{"formula": "C4GeSi4Sn", "sg": "No. 8", "xc": "r²SCAN", "smallest first-neighbour distance of germanium [Å]": 2.292, "maximum first-shell Ge–neighbour separation r_max [Å]": 2.316}